Calculated properties

Formula; Symmetry; Theory; Remark; Result
cubic cesium lead tribromide; Pm3̄m; PBE; -; "unit cell volume 219.5 Å³; number of atoms in the cell 5"
MgNi3H4; Pm-3m; r2SCAN; -; "unit cell volume 54.80 Å³; number of formula units Z 1"
monoclinic ordered ZrTe₀.₅Se₁.₅; Cm; vdW-DF3-opt2; -; "unit cell volume 270.6 Å³; number of atoms in the cell 12; volume per atom 22.55 Å³"
cubic perovskite SrNbO3; Pm-3m; PBE; -; "unit cell volume 66.91 Å³; number of formula units Z 1; volume per atom 13.38 Å³"
tetragonal ordered InAs₀.₈Sb₀.₂; I4̄m2; PBEsol; -; "unit cell volume 589.6 Å³; number of atoms in the cell 20; volume per atom 29.48 Å³"
hexagonal Bi₂GaY₆; P6̄2m; r²SCAN+rVV10; -; unit cell volume (Z = 1) 257.0 Å³
triclinic PtKCsTe₂Se; P1̄; r²SCAN+rVV10; -; "unit cell volume 432.0 Å³; number of atoms in the cell 12"
bixbyite yttria; -; r2SCAN; -; "unit cell volume 1195 Å³; number of formula units Z 16; volume per atom 14.94 Å³"
Hf3Pd3Al2; C2/m; r2SCAN; -; "unit cell volume 565.8 Å³; number of atoms in the cell 32"
monoclinic VMnLiO₅; C2; r²SCAN+U; -; "unit cell volume 388.2 Å³; number of atoms in the cell 32"
trigonal AlTi₂Hf₂N₃; P3̄m1; PET-MAD-S 1.6 (machine-learned potential); -; "unit cell volume (16 atoms) 199.6 Å³; volume per atom 12.48 Å³"
cubic TaTl₃S₄; I4̄3m; r²SCAN+rVV10; -; unit cell volume (Z = 2) 448.2 Å³
monoclinic SnCdCu₂S₂Te₂; C2; HSE06; -; unit cell volume (Z = 2) 410.8 Å³
tetragonal ZrSc₃As₄; P4/mmm; r2SCAN; -; unit cell volume (8 atoms) 163.3 Å³
Mg3Lu2ScN3O3; C2/m; SevenNet-l3i5 (machine-learned potential); -; "unit cell volume 277.8 Å³; number of atoms in the cell 24"
trigonal Al₂Ta₃Ti₃C₄; P3̄m1; PET-MAD-S 1.6 (machine-learned potential); -; "unit cell volume 155.3 Å³; number of atoms in the cell 12"
orthorhombic GeNF; Pca2₁; r²SCAN+D4; -; unit cell volume (Z = 4) 150.7 Å³
cubic ZnNiRuSc; F4̄3m; SevenNet-0 (machine-learned potential); -; "unit cell volume (Z = 4) 230.6 Å³; volume per atom 14.41 Å³"
orthorhombic NbWTe₄; Amm2; rVV10; -; "unit cell volume 328.2 Å³; number of formula units Z 2"
cubic RuSi₂; Fm3̄m; PBEsol; -; "unit cell volume 178.4 Å³; number of formula units Z 4"
tetragonal Mn₂PdGaN; P4/mmm; PET-OMat-S (machine-learned potential); not the ground state; unit cell volume (Z = 1) 64.14 Å³
orthorhombic ScLuO₂BrCl; Pmm2; r²SCAN+D3(BJ); -; unit cell volume (Z = 1) 122.5 Å³
La2PdN2; I4/mmm; PET-OMat-S (machine-learned potential); -; "unit cell volume 180.0 Å³; number of formula units Z 2"
Bi2CrVO8; I-4; r²SCAN+U; -; "unit cell volume 304.1 Å³; number of atoms in the cell 24; volume per atom 12.67 Å³"
tetragonal Hf₂SrBaO₆; I4̄2m; PBE; -; "unit cell volume 289.3 Å³; number of formula units Z 2"
monoclinic Ga₃AlIn₂N₆; Cm; SCAN; -; "unit cell volume 300.1 Å³; number of formula units Z 2; volume per atom 12.50 Å³"
orthorhombic ordered PbTe₀.₅Se₀.₅; Pmmm; PET-OMat-S (machine-learned potential); -; unit cell volume (12 atoms) 392.5 Å³
Ca2NiTe4O10Cl2; P-1; r²SCAN+U; -; "unit cell volume 315.4 Å³; number of atoms in the cell 19"
GeYSbS4; I-4m2; PET-OMAD-S (machine-learned potential); -; "unit cell volume 318.6 Å³; number of formula units Z 2"
rhombohedral CdGaInO₄; R3m; r2SCAN; -; unit cell volume (hexagonal axes, Z = 3) 267.3 Å³
hexagonal Al₃PdCa₃Si₂; P6̄2m; r2SCAN; -; "unit cell volume 180.5 Å³; number of formula units Z 1"
monoclinic AlGa₃Y₄N₈; Pm; PET-MAD-S 1.6+D3(BJ) (machine-learned potential); -; "unit cell volume 235.1 Å³; number of formula units Z 1"